Computed values

## Ag2Cu3 (R-3m)
r²SCAN results
conventional cell volume (hexagonal axes, Z = 3): 209.7 Å³

## BiPdSb (P2_1/m)
r2SCAN+rVV10 results
unit-cell volume (Z = 2): 149.8 Å³
volume per atom: 24.96 Å³